Calculated properties

Compound	Space group	Functional	Result
GaAlPAs	#8	GFN1-xTB (tight binding)	cell volume V (24 atoms) 533.2 Å³; volume per atom 22.22 Å³
Cs2CoO3	#12	r2SCAN meta-GGA	cell volume V 524.9 Å³; number of atoms in the cell 24; volume per atom 21.87 Å³